Task: estimate the the study of adsorption in HSE06+D4 (starting from r²SCAN's structures) result for the (0001) surface of CsTa12Ge3C6Se6 in P-62m.
Answer: O adsorption energy (HSE06+D4) 2.53 eV

Task: estimate the r2SCAN result for the Ag-In compound Ag5In4 in P-1, No. 2.
Answer: unscreened Drude plasma energy 7.52 eV, minimum unscreened plasma energy over polarizations 6.65 eV, ħω of the lowest plasmon 9.55 eV, −Re(ε)/Im(ε) at a wavelength of 633 nm 1.5, solar energy absorption of an opaque layer 17 % and daylight transmittance of a 10 nm film 24 %

Task: estimate the r²SCAN with HSE06 band edges result for Au5Sn on H-terminated diamond(110) (remark: this method failed its lab check).
Answer: φ_Bn 4.92 eV and φ_Bp 0.38 eV

Task: estimate the r²SCAN with HSE06 band edges result for N on the O site (N_{O}) in Ba3SiO5 in I4/mcm, No. 140 (16l site at (0.13, 0.63, 0.34), under the defect's most favorable growth conditions).
Answer: charge-state +1 formation energy (E_F at the VB maximum) 2.05 eV, charge-state 0 formation energy (E_F at the VB maximum) 1.69 eV and charge-state -1 formation energy (E_F at the VB maximum) 3.19 eV

Task: estimate the r²SCAN+U result for Fe3O2(O2)3 in R-3m.
Answer: mass per unit volume 4.12 g/cm3, formation energy with respect to competing phases 257 meV/atom and DOS at E_F 0.06 per eV per atom

Task: estimate the r2SCAN result for zinc beryllium sulfide (ZnBeS2) in R3m, No. 160.
Answer: hull distance 51 meV/atom, cohesive energy 3.85 eV per atom and mass per unit volume 3.39 g/cm3

Task: estimate the HSE06 result for vacancy-ordered double perovskite Cs2TeBr6 in Fm-3m, No. 225 (under uniaxial strain of +1.5% in the [001] direction).
Answer: CBM effective mass 0.49 m0

Q: What does r²SCAN with HSE06 band edges give for Mg on the La site (Mg_{La}) in lanthanum zinc arsenide (LaZn3As3) in Pnma, No. 62 (at the allowed chemical potentials that minimize its formation energy)?
A: The formation energy ΔE_f with the Fermi level at the center of the bandgap is 0.60 eV.

Task: estimate the r2SCAN result for calcium hafnium oxide (Ca4Hf4O11) in Pm, No. 6 (remark: without LO-TO splitting).
Answer: top zone-centre optical mode 790 1/cm

Q: What does r2SCAN give for a (1 0 0)-oriented surface of Li2Ag4P6O18·2H2O in P-1, No. 2 (AgO2 termination above H)?
A: The outward displacement of the outermost Ag atoms relative to the slab centre is -0.32 Å.

Q: What does r2SCAN give for the Ag-Ni-Au compound Ag2NiAu in P4/mmm, No. 123?
A: The average band velocity magnitude at E_F is 4.876 10⁵ m/s.

Task: estimate the r2SCAN result for strontium palladium gold germanide (Sr2PdAu3Ge4) in P-4m2, No. 115.
Answer: elastic modulus c11 118 GPa, elastic modulus c12 48.5 GPa, elastic modulus c13 76.1 GPa, elastic modulus c33 117 GPa and elastic modulus c66 21.4 GPa